SbO$_{2}$(OH) (No. 43) / DFT-r2SCAN / unit-cell volume (Z = 16): 1121 Å³ / volume per atom: 14.01 Å³
RuIrSn$_{6}$ (No. 12) / DFT-r2SCAN / unit-cell volume (Z = 4): 701.8 Å³
Cd5Se4Te (C2/m) / DFT-r2SCAN / unit-cell volume: 481.1 Å³ / number of formula units Z: 2
α-trilithium nitride / DFT-PBEsol / unit-cell volume (Z = 1): 43.37 Å³
Mg$_{3}$VSe$_{4}$ (No. 221) / r²SCAN+rVV10 / unit-cell volume: 159.4 Å³ / number of formula units Z: 1
MoWSi$_{2}$C$_{4}$ (No. 156) / HISS / unit-cell volume: 89.80 Å³ / number of atoms in the cell: 8
SrTi$_{5}$O$_{11}$ (No. 62) / DFT-r2SCAN / unit-cell volume: 824.8 Å³ / number of atoms in the cell: 68 / volume per atom: 12.13 Å³
Mo2CH (I41/amd) / DFT-PBEsol / unit-cell volume: 151.4 Å³ / number of atoms in the cell: 16 / volume per atom: 9.460 Å³
Ru2RhAl (P2/m) / DFT-r2SCAN / unit-cell volume (4 atoms): 54.58 Å³
ScTeCl (No. 186) / DFT-PBE / unit-cell volume: 196.1 Å³ / number of formula units Z: 2
K$_{2}$Mg(CO$_{3}$)$_{2}$ (dipotassium magnesium dicarbonate) (No. 166) / r²SCAN+D4 / unit-cell volume (hexagonal axes, Z = 3): 391.1 Å³
YbIr$_{3}$B (No. 221) / DFT-r2SCAN / unit-cell volume (5 atoms): 73.00 Å³